BaLa5Te6 (C2/m, No. 12) | r²SCAN+rVV10 | unit cell volume 838.1 Å³ | number of formula units Z 2